DFT-r2SCAN gives AgNbSe2 (P63/mmc) an E_above_hull of 57 meV per atom, a cohesive energy of the solid of 4.29 eV/atom, a density of states at the Fermi level of 0.15 per eV per atom, a band-structure Sommerfeld coefficient γ_band of 1.48 mJ/(mol K²) and a ρ of 6.83 g cm⁻³. DFT-r2SCAN predicts that Hf2Nb3Ge4 (Pnma) has an E_above_hull of 0.0 meV per atom, a cohesive energy of the solid of 5.98 eV/atom, a density of states at the Fermi level of 0.40 per eV per atom, a band-structure Sommerfeld coefficient γ_band of 8.55 mJ/(mol K²), a ρ of 9.87 g cm⁻³ and a ΔHf (incl. SOC) of -0.695 eV/atom. r2SCAN+U gives Tl2SrV3F12 (C2/m) an E_above_hull of 11 meV per atom, a density of states at the Fermi level of 0.21 per eV per atom, a band-structure Sommerfeld coefficient γ_band of 8.8 mJ/(mol K²), a ρ of 5.20 g cm⁻³ and a ΔHf (incl. SOC) of -3.067 eV/atom. DFT-r2SCAN gives HfTa2B4 (Immm) an E_above_hull of 17 meV per atom, a cohesive energy of the solid of 7.67 eV/atom, a density of states at the Fermi level of 0.13 per eV per atom, a band-structure Sommerfeld coefficient γ_band of 2.17 mJ/(mol K²), a ρ of 13.02 g cm⁻³ and a ΔHf (incl. SOC) of -0.951 eV/atom. r2SCAN+rVV10 gives BaCaAu4Bi2 (R-3m) an E_above_hull of 136 meV per atom, a cohesive energy of the solid of 3.62 eV/atom, a density of states at the Fermi level of 0.42 per eV per atom, a band-structure Sommerfeld coefficient γ_band of 7.92 mJ/(mol K²), a ρ of 11.48 g cm⁻³ and a ΔHf (incl. SOC) of -0.484 eV/atom. DFT-r2SCAN predicts that La3CeO4Se3 (Amm2) has an E_above_hull of 13 meV per atom, a cohesive energy of the solid of 6.27 eV/atom, a density of states at the Fermi level of 0.13 per eV per atom, a band-structure Sommerfeld coefficient γ_band of 3.4 mJ/(mol K²) and a ρ of 6.17 g cm⁻³. DFT-r2SCAN gives BaIn3Al (I4mm) an E_above_hull of 1 meV per atom, a cohesive energy of the solid of 3.02 eV/atom, a density of states at the Fermi level of 0.20 per eV per atom, a band-structure Sommerfeld coefficient γ_band of 2.30 mJ/(mol K²) and a ρ of 5.96 g cm⁻³. DFT-r2SCAN gives CaNi2In (Pmma) an E_above_hull of 7 meV per atom, a cohesive energy of the solid of 3.73 eV/atom, a density of states at the Fermi level of 0.68 per eV per atom, a band-structure Sommerfeld coefficient γ_band of 6.44 mJ/(mol K²) and a ρ of 6.31 g cm⁻³. DFT-r2SCAN predicts that HfPt6Al (P4/mmm) has an E_above_hull of 0.0 meV per atom, a cohesive energy of the solid of 6.45 eV/atom, a density of states at the Fermi level of 0.49 per eV per atom, a band-structure Sommerfeld coefficient γ_band of 9.20 mJ/(mol K²), a ρ of 18.53 g cm⁻³ and a ΔHf (incl. SOC) of -0.920 eV/atom. DFT-r2SCAN gives La4YCu5 (P4/mmm) an E_above_hull of 49 meV per atom, a cohesive energy of the solid of 4.06 eV/atom, a density of states at the Fermi level of 0.70 per eV per atom, a band-structure Sommerfeld coefficient γ_band of 16.4 mJ/(mol K²) and a ρ of 6.79 g cm⁻³. r2SCAN+rVV10 predicts that rock-salt EuS (Fm-3m) has an E_above_hull of 0.0 meV per atom, a cohesive energy of the solid of 5.23 eV/atom, a density of states at the Fermi level of 0.38 per eV per atom, a band-structure Sommerfeld coefficient γ_band of 1.80 mJ/(mol K²) and a ρ of 6.15 g cm⁻³. Experiment gives it a cohesive energy of 204.8 kcal/mol (298 K) and a density of 5.7 g/cm³ (cubic). DFT-r2SCAN predicts that CuAuZn4 (C2/m) has an E_above_hull of 80 meV per atom, a cohesive energy of the solid of 2.28 eV/atom, a density of states at the Fermi level of 0.29 per eV per atom, a band-structure Sommerfeld coefficient γ_band of 4.14 mJ/(mol K²), a ρ of 9.55 g cm⁻³ and a ΔHf (incl. SOC) of -0.088 eV/atom. DFT-r2SCAN gives Pa8ZrS17 (C2/m) an E_above_hull of 0.0 meV per atom, a cohesive energy of the solid of 6.03 eV/atom, a density of states at the Fermi level of 0.66 per eV per atom, a band-structure Sommerfeld coefficient γ_band of 40.3 mJ/(mol K²), a ρ of 6.93 g cm⁻³ and a ΔHf (incl. SOC) of -1.917 eV/atom. DFT-r2SCAN predicts that PtSnSb (P2/m) has an E_above_hull of 22 meV per atom, a cohesive energy of the solid of 4.30 eV/atom, a density of states at the Fermi level of 0.46 per eV per atom, a band-structure Sommerfeld coefficient γ_band of 3.24 mJ/(mol K²), a ρ of 10.17 g cm⁻³ and a ΔHf (incl. SOC) of -0.453 eV/atom. DFT-r2SCAN gives CuNb4S8 (P63/mmc) an E_above_hull of 12 meV per atom, a cohesive energy of the solid of 5.26 eV/atom, a density of states at the Fermi level of 0.54 per eV per atom, a band-structure Sommerfeld coefficient γ_band of 16.6 mJ/(mol K²) and a ρ of 4.84 g cm⁻³. DFT-r2SCAN predicts that Cr2Rh9Ir (P4/mmm) has an E_above_hull of 11 meV per atom, a cohesive energy of the solid of 5.36 eV/atom, a density of states at the Fermi level of 0.93 per eV per atom, a band-structure Sommerfeld coefficient γ_band of 26.3 mJ/(mol K²), a ρ of 12.38 g cm⁻³ and a ΔHf (incl. SOC) of -0.105 eV/atom. DFT-r2SCAN gives Rh5Zn6Ga (Immm) an E_above_hull of 73 meV per atom, a cohesive energy of the solid of 3.68 eV/atom, a density of states at the Fermi level of 0.23 per eV per atom, a band-structure Sommerfeld coefficient γ_band of 6.5 mJ/(mol K²) and a ρ of 10 g cm⁻³. DFT-r2SCAN gives FeRhAu2 (P4mm) an E_above_hull of 99 meV per atom, a cohesive energy of the solid of 4.26 eV/atom, a density of states at the Fermi level of 0.44 per eV per atom, a band-structure Sommerfeld coefficient γ_band of 4.16 mJ/(mol K²), a ρ of 14.79 g cm⁻³ and a ΔHf (incl. SOC) of -0.025 eV/atom. DFT-r2SCAN gives Ti8Ga2C3N3 (P-3m1) an E_above_hull of 15 meV per atom, a cohesive energy of the solid of 6.31 eV/atom, a density of states at the Fermi level of 0.34 per eV per atom, a band-structure Sommerfeld coefficient γ_band of 12.6 mJ/(mol K²) and a ρ of 5.40 g cm⁻³. DFT-r2SCAN predicts that Mg3Pd2Sn (Cmmm) has an E_above_hull of 70 meV per atom, a cohesive energy of the solid of 3.26 eV/atom, a density of states at the Fermi level of 0.24 per eV per atom, a band-structure Sommerfeld coefficient γ_band of 3.36 mJ/(mol K²), a ρ of 6.31 g cm⁻³ and a ΔHf (incl. SOC) of -0.489 eV/atom. r2SCAN+rVV10 predicts that Ta2CTeS (P3m1) has an E_above_hull of 0.0 meV per atom, a cohesive energy of the solid of 6.82 eV/atom, a density of states at the Fermi level of 0.20 per eV per atom, a band-structure Sommerfeld coefficient γ_band of 2.40 mJ/(mol K²), a ρ of 10.05 g cm⁻³ and a ΔHf (incl. SOC) of -0.822 eV/atom. r2SCAN+rVV10 gives BaCaNi2Si2 (P4mm) an E_above_hull of 60 meV per atom, a cohesive energy of the solid of 4.50 eV/atom, a density of states at the Fermi level of 0.59 per eV per atom, a band-structure Sommerfeld coefficient γ_band of 8.34 mJ/(mol K²) and a ρ of 4.28 g cm⁻³. DFT-r2SCAN gives La3TiIn12 (P4/mmm) an E_above_hull of 45 meV per atom, a cohesive energy of the solid of 3.29 eV/atom, a density of states at the Fermi level of 0.51 per eV per atom, a band-structure Sommerfeld coefficient γ_band of 19.0 mJ/(mol K²) and a ρ of 7.45 g cm⁻³. r2SCAN+rVV10 gives Ba6PS2I3 (C2/m) an E_above_hull of 0.0 meV per atom, a cohesive energy of the solid of 4.23 eV/atom, a density of states at the Fermi level of 0.42 per eV per atom, a band-structure Sommerfeld coefficient γ_band of 11.8 mJ/(mol K²), a ρ of 4.80 g cm⁻³ and a ΔHf (incl. SOC) of -1.942 eV/atom. r2SCAN+rVV10 gives La6YS8 (Fm-3m) an E_above_hull of 34 meV per atom, a cohesive energy of the solid of 6.08 eV/atom, a density of states at the Fermi level of 0.40 per eV per atom, a band-structure Sommerfeld coefficient γ_band of 14.2 mJ/(mol K²) and a ρ of 4.93 g cm⁻³. DFT-r2SCAN predicts that MgCoP (P4/nmm) has an E_above_hull of 59 meV per atom, a cohesive energy of the solid of 3.84 eV/atom, a density of states at the Fermi level of 0.42 per eV per atom, a band-structure Sommerfeld coefficient γ_band of 2.94 mJ/(mol K²) and a ρ of 4.59 g cm⁻³. DFT-r2SCAN predicts that BaAu4Al4 (I4/m) has an E_above_hull of 0.0 meV per atom, a cohesive energy of the solid of 3.98 eV/atom, a density of states at the Fermi level of 0.18 per eV per atom, a band-structure Sommerfeld coefficient γ_band of 3.78 mJ/(mol K²), a ρ of 9.03 g cm⁻³ and a ΔHf (incl. SOC) of -0.665 eV/atom. DFT-r2SCAN predicts that LaRhPdSn (P-3m1) has an E_above_hull of 43 meV per atom, a cohesive energy of the solid of 5.00 eV/atom, a density of states at the Fermi level of 0.63 per eV per atom, a band-structure Sommerfeld coefficient γ_band of 5.96 mJ/(mol K²), a ρ of 8.92 g cm⁻³ and a ΔHf (incl. SOC) of -0.819 eV/atom. DFT-r2SCAN gives CaAu6Bi2 (P3m1) an E_above_hull of 28 meV per atom, a cohesive energy of the solid of 3.29 eV/atom, a density of states at the Fermi level of 0.29 per eV per atom, a band-structure Sommerfeld coefficient γ_band of 6.21 mJ/(mol K²), a ρ of 14.14 g cm⁻³ and a ΔHf (incl. SOC) of -0.258 eV/atom. DFT-r2SCAN gives Mg14ZnSn (Amm2) an E_above_hull of 55 meV per atom, a cohesive energy of the solid of 1.80 eV/atom, a density of states at the Fermi level of 0.39 per eV per atom, a band-structure Sommerfeld coefficient γ_band of 14.9 mJ/(mol K²), a ρ of 2.48 g cm⁻³ and a ΔHf (incl. SOC) of -0.010 eV/atom. DFT-r2SCAN predicts that La5Ge5Si2 (C2/m) has an E_above_hull of 39 meV per atom, a cohesive energy of the solid of 4.86 eV/atom, a density of states at the Fermi level of 0.44 per eV per atom, a band-structure Sommerfeld coefficient γ_band of 12.5 mJ/(mol K²) and a ρ of 6.15 g cm⁻³. DFT-r2SCAN gives Zr2B (R3m) an E_above_hull of 47 meV per atom, a cohesive energy of the solid of 6.34 eV/atom, a density of states at the Fermi level of 0.59 per eV per atom, a band-structure Sommerfeld coefficient γ_band of 4.17 mJ/(mol K²) and a ρ of 6.26 g cm⁻³.